Simulation summary

Compound	Symmetry	Functional	Result
beta-LiAsSe2	-	GGA-PBE	unit cell volume (Z = 4) 361.8 Å³
tetragonal AgPtMg2	#123	PET-MAD-S 1.6 (machine-learned potential)	unit cell volume 66.87 Å³; number of atoms in the cell 4; volume per atom 16.72 Å³
monoclinic ordered In0.75Ga0.25P0.75Sb0.25	#6	GGA-PBEsol	unit cell volume (8 atoms) 208.7 Å³
CdCl2-type cadmium bromide	#166	r2SCAN+D4	unit cell volume (hexagonal axes, Z = 3) 264.0 Å³
Ti2Mn3Sb	P-3m1	r²SCAN	unit cell volume (Z = 1) 92.70 Å³
Ca2FeO4	Cmce	r²SCAN	unit cell volume 329.0 Å³; number of formula units Z 4
rhombohedral Zr2ZnN3	#160	r²SCAN	unit cell volume (hexagonal axes) 220.7 Å³; number of atoms in the cell 18
trigonal MoNi2O6	#150	r2SCAN+U	unit cell volume (27 atoms) 267.6 Å³
LiCuSc2S4	I-42m	SevenNet-0 (machine-learned potential)	unit cell volume 357.1 Å³; number of formula units Z 2
tetragonal Nb3Ge2	#127	PET-OMat-S (machine-learned potential)	unit cell volume (Z = 2) 170.2 Å³
Pt5Au	P4/mmm	r²SCAN	unit cell volume 93.85 Å³; number of atoms in the cell 6; volume per atom 15.64 Å³
hexagonal ZnAuHf4C2	#187	r²SCAN	unit cell volume 130.0 Å³; number of atoms in the cell 8
rhombohedral AlIn3As3P	#160	DFT-LDA	unit cell volume (hexagonal axes) 613.4 Å³; number of formula units Z 3; volume per atom 25.56 Å³
orthorhombic SnTeO5	#62	GGA-PBE	unit cell volume (Z = 4) 522.0 Å³
CaCd2Te3	Cc	r2SCAN+rVV10	unit cell volume 899.8 Å³; number of atoms in the cell 24; volume per atom 37.49 Å³
monoclinic MoTiSi4	#13	PET-OMat-S (machine-learned potential)	unit cell volume (Z = 2) 165.8 Å³
tetragonal PdLaSb2	#129	GGA-PBEsol	unit cell volume 198.6 Å³; number of atoms in the cell 8
tetragonal niobium phosphide (NbP)	#109	r2SCAN+rVV10	unit cell volume (8 atoms) 127.0 Å³
TiSi3O8	Cmmm	GGA-PBEsol	unit cell volume (24 atoms) 203.2 Å³; volume per atom 8.468 Å³
Na4TeO5	P-1	PET-OMat-S+D3(BJ) (machine-learned potential)	unit cell volume (Z = 2) 243.3 Å³; volume per atom 12.17 Å³
MnFeP2	Pmc21	GGA-PBEsol	unit cell volume 88.19 Å³; number of atoms in the cell 8
orthorhombic SnSiO4	#65	RPBE+U	unit cell volume 125.0 Å³; number of formula units Z 2
tetragonal SnSc2MgN4	#121	PET-OMat-S+D3(BJ) (machine-learned potential)	unit cell volume (Z = 2) 227.6 Å³
tetragonal V2Lu2Si3O12	#142	r2SCAN+U+rVV10	unit cell volume (152 atoms) 1672 Å³; volume per atom 11.00 Å³
rhombohedral Zn15Rh2La2	#166	r²SCAN	unit cell volume (hexagonal axes, 57 atoms) 922.8 Å³
tetragonal Zn3RuHf4	#123	r²SCAN	unit cell volume (Z = 1) 139.5 Å³; volume per atom 17.44 Å³
tetragonal Pd2Ta5	#139	r²SCAN	unit cell volume 239.1 Å³; number of formula units Z 2
rhombohedral CdGeSe2	#160	rev-vdW-DF2	unit cell volume (hexagonal axes) 336.5 Å³; number of atoms in the cell 12
orthorhombic CaSO	#44	GAM	unit cell volume (Z = 2) 113.6 Å³; volume per atom 18.94 Å³
Ce2SbN2	I4/mmm	r²SCAN	unit cell volume 210.3 Å³; number of formula units Z 2
trigonal Al6Cu2CoPt	#156	GGA-PBEsol	unit cell volume (10 atoms) 146.0 Å³
triclinic Al4SeS3Cl4	#1	HSE06+D3	unit cell volume (Z = 1) 311.5 Å³